Calculated properties

With PBEsol, we obtain for trigonal MnVAsP (#156) a unit cell volume (4 atoms) of 54.11 Å³ and a volume per atom of 13.53 Å³. Calculations on Ti5Pd (P2/m) with PBEsol yield a unit cell volume of 95.74 Å³ and a number of atoms in the cell of 6. Calculations on cubic Er4Rh7Sn6 (#229) with PBE yield a unit cell volume of 668.8 Å³ and a number of formula units Z of 2. With PBEsol, we obtain for tetragonal Ru3Mo3N4 (#99) a unit cell volume (Z = 1) of 109.9 Å³. Calculations on ZrAuGa (P63/mmc) with LDA yield a unit cell volume of 103.9 Å³ and a number of atoms in the cell of 6. Calculations on GeSi7O16 (P3121) with r²SCAN yield a unit cell volume of 915.8 Å³ and a number of formula units Z of 3. With vdW-DF-cx, we obtain for orthorhombic LiAgCuTaTe4 (#16) a unit cell volume (8 atoms) of 238.2 Å³. With r²SCAN, we obtain for cubic AgSn2 (#225) a unit cell volume (Z = 4) of 305.7 Å³. With r²SCAN, we obtain for tetragonal CaGeN (#129) a unit cell volume of 95.20 Å³ and a number of atoms in the cell of 6. With r2SCANh, we obtain for chalcopyrite CuGaTe2 a unit cell volume of 435.8 Å³, a number of formula units Z of 4 and a volume per atom of 27.24 Å³. With rSCAN, we obtain for bcc Sb a unit cell volume of 53.76 Å³ and a number of atoms in the cell of 2. Calculations on trigonal Mg2Pd3Sb (#164) with HSE06 yield a unit cell volume (Z = 1) of 99.37 Å³. Calculations on rhombohedral Co2OS (#160) with PET-OMat-S (machine-learned potential) (remark: doubtful: it relaxed to a cell whose proportions differ from the given one's by over 8%) yield a unit cell volume (hexagonal axes, Z = 3) of 152.6 Å³. Calculations on orthorhombic PbSnO3 (#38) with LDA yield a unit cell volume (Z = 2) of 133.3 Å³. With r²SCAN, we obtain for triclinic Sn4S7O (#1) a unit cell volume (Z = 1) of 329.9 Å³ and a volume per atom of 27.49 Å³. Calculations on triclinic BaBe2Cl6 (#2) with r2SCAN+rVV10 yield a unit cell volume (Z = 1) of 210.9 Å³. Calculations on monoclinic Li2Y4NiO8 (#12) with r2SCAN+rVV10 yield a unit cell volume of 371.4 Å³, a number of atoms in the cell of 30 and a volume per atom of 12.38 Å³. Calculations on BeGeAs2 (I-42d) with HSEsol yield a unit cell volume of 309.0 Å³, a number of formula units Z of 4 and a volume per atom of 19.31 Å³. Calculations on tetragonal Ni2AuGa (#123) with r2SCAN-L yield a unit cell volume of 52.71 Å³ and a number of formula units Z of 1. With r2SCANh, we obtain for monoclinic Zn2I3Cl3 (#5) a unit cell volume of 554.6 Å³ and a number of formula units Z of 2. Calculations on NiAs-type PtSn (P63/mmc) with PET-OMAD-S (machine-learned potential) yield a unit cell volume of 79.98 Å³, a number of atoms in the cell of 4 and a volume per atom of 20.00 Å³. Calculations on hexagonal Ag2BiV3S6 (#189) with r²SCAN yield a unit cell volume (12 atoms) of 219.0 Å³. Calculations on MgCdSn2Si4O12 (C2) with PBEsol yield a unit cell volume (40 atoms) of 491.2 Å³. With PBEsol, we obtain for cubic MgZrPdZn (#216) a unit cell volume (Z = 4) of 271.3 Å³. Calculations on B6PSb5 (P3m1) with PET-OMat-S (machine-learned potential) yield a unit cell volume (12 atoms) of 206.9 Å³. Calculations on orthorhombic MgRhCuIn (#47) with MACE-MPA-0 (machine-learned potential) yield a unit cell volume of 64.36 Å³ and a number of atoms in the cell of 4. Calculations on rhombohedral Sn3Ge3Pb2 (#160) with HSE06 yield a unit cell volume (hexagonal axes) of 765.2 Å³ and a number of formula units Z of 3. Calculations on LiBeAs (P63mc) with r²SCAN yield a unit cell volume (Z = 2) of 80.30 Å³. With r²SCAN, we obtain for tetragonal Ra2SrTi2O7 (#139) a unit cell volume (24 atoms) of 347.3 Å³. Calculations on monoclinic AlInPSb (#8) with HSE06 yield a unit cell volume (16 atoms) of 431.1 Å³ and a volume per atom of 26.94 Å³. Calculations on cubic Au6MgAl (#225) with mBEEF yield a unit cell volume of 524.3 Å³ and a number of formula units Z of 4. With PBE, we obtain for hexagonal Mn3Rh3GaSi2 (#189) a unit cell volume (9 atoms) of 128.4 Å³ and a volume per atom of 14.27 Å³.